DFT results

[r²SCANh] LiSmO2 [Pnma, orthorhombic]: volume of the unit cell (Z = 4) = 212.2 Å³
[DFT-r2SCAN] YCuOS [P4/nmm, tetragonal]: volume of the unit cell (8 atoms) = 121.1 Å³
[DFT-r2SCAN] CrMn2Pt [I4/mmm, tetragonal]: volume of the unit cell = 117.0 Å³, number of atoms in the cell = 8, volume per atom = 14.63 Å³
[DFT-PBE] TbY2FeGe2 [Pnma]: volume of the unit cell (24 atoms) = 540.7 Å³
[DFT-r2SCAN] CsBi2CuS4 [Cmc21, orthorhombic]: volume of the unit cell = 863.4 Å³, number of formula units Z = 4
[PET-OMat-S (machine-learned potential)] LaY [P-6m2, hexagonal]: volume of the unit cell (Z = 1) = 70.44 Å³, volume per atom = 35.22 Å³
[DFT-PBEsol] Al2NP [P3m1, trigonal]: volume of the unit cell = 59.71 Å³, number of formula units Z = 1
[optB88-vdW] BiVO4 (BVO) [C2, monoclinic]: volume of the unit cell = 178.4 Å³, number of formula units Z = 2, volume per atom = 14.87 Å³
[DFT-r2SCAN] scheelite-type barium tungstate [I41/a, tetragonal]: volume of the unit cell = 404.2 Å³, number of atoms in the cell = 24
[HSE06+D3] GeSe2 [P21/c]: volume of the unit cell = 709.0 Å³, number of atoms in the cell = 24, volume per atom = 29.54 Å³
[DFT-HSE06] CsLaO2 [P63/mmc, hexagonal]: volume of the unit cell (Z = 2) = 168.6 Å³, volume per atom = 21.08 Å³
[DFT-PBE] K2NaCl3 [I4/mmm, tetragonal]: volume of the unit cell (12 atoms) = 355.2 Å³
[DFT-r2SCAN] BaMg2PAs [P3m1, trigonal]: volume of the unit cell (5 atoms) = 130.0 Å³
[DFT-PBEsol] AgHg2BSe3S [Pmn21]: volume of the unit cell = 361.4 Å³, number of formula units Z = 2, volume per atom = 22.59 Å³
[r²SCAN+rVV10] Nb2SnB [P63/mmc]: volume of the unit cell (8 atoms) = 130.2 Å³
[vdW-DF3-opt1] Zr2RuSi3 [P63/mmc]: volume of the unit cell (12 atoms) = 182.6 Å³
[r²SCAN+rVV10] KNaCe2Se4 [P2/m, monoclinic]: volume of the unit cell = 235.9 Å³, number of formula units Z = 1, volume per atom = 29.49 Å³
[SG4] MgPbCdSnTe4 [P2/m, monoclinic]: volume of the unit cell = 233.0 Å³, number of formula units Z = 1, volume per atom = 29.12 Å³
[DFT-PBEsol] La2Cu4As3 [I-4m2, tetragonal]: volume of the unit cell (Z = 2) = 337.5 Å³, volume per atom = 18.75 Å³
[DFT-r2SCAN] UGa3 [P4/mmm] (remark: not the ground state): volume of the unit cell = 78.00 Å³, number of formula units Z = 1
[DFT-HSE06] Lu2Si2O7 [C2/m]: volume of the unit cell = 277.6 Å³, number of atoms in the cell = 22
[DFT-r2SCAN] SnGeSi6 [P-42m, tetragonal]: volume of the unit cell (8 atoms) = 176.2 Å³, volume per atom = 22.03 Å³
[DFT-HSE06] CdZn3Te4 [I-42m, tetragonal]: volume of the unit cell = 487.4 Å³, number of atoms in the cell = 16
[DFT-r2SCAN] MgCd3S3Se [Pmmm, orthorhombic]: volume of the unit cell (8 atoms) = 163.4 Å³
[DFT-r2SCAN] o-hafnia [Pca21, orthorhombic]: volume of the unit cell = 133.5 Å³, number of formula units Z = 4
[DFT (LDA)] chalcopyrite magnesium silicon arsenide: volume of the unit cell = 366.4 Å³, number of atoms in the cell = 16
[DFT-PBEsol] Y2AsO2 [I4/mmm, tetragonal]: volume of the unit cell (Z = 2) = 177.1 Å³
[DFT-PBEsol] SnSi3Ge4 [R3m]: volume of the unit cell (hexagonal axes) = 550.8 Å³, number of atoms in the cell = 24
[PET-OMAD-S (machine-learned potential)] SiO2 (silica) [Pna21, orthorhombic]: volume of the unit cell = 182.2 Å³, number of atoms in the cell = 12
[BEEF-vdW] Bi2Ge3O9 [P63/m]: volume of the unit cell (Z = 2) = 452.5 Å³, volume per atom = 16.16 Å³
[DFT-r2SCAN] Ca2Rh3Pd [R-3m, rhombohedral]: volume of the unit cell (hexagonal axes, 18 atoms) = 320.8 Å³
[DFT-r2SCAN] Co2Hf2NbN5 [C2/m, monoclinic]: volume of the unit cell = 213.8 Å³, number of atoms in the cell = 20, volume per atom = 10.69 Å³